Simulation summary

Na3OF (Pnma) / r2SCAN / cell volume V (Z = 4) 289.8 Å³
MgSc5N6 (C2/m) / PBEsol / unit-cell volume 265.7 Å³ / number of formula units Z 2 / volume per atom 11.07 Å³
IrCu5 (P4/mmm) / LDA / cell volume V 68.83 Å³ / number of atoms in the cell 6
Ru2AlSn (P4/mmm) / r2SCAN / unit cell volume 59.48 Å³ / number of atoms in the cell 4
RbKZnTe (F-43m) / PBEsol / volume of the conventional unit cell 562.8 Å³ / number of atoms in the cell 16
YAgP (P-6m2) / r2SCAN / unit-cell volume (Z = 1) 60.18 Å³ / volume per atom 20.06 Å³
Zn3STe2 (P3m1) / HSE06 / unit cell volume 310.4 Å³ / number of atoms in the cell 12 / volume per atom 25.87 Å³
Ni3Rh7 (C2/m) / r2SCAN / volume of the unit cell 259.6 Å³ / number of formula units Z 2 / volume per atom 12.98 Å³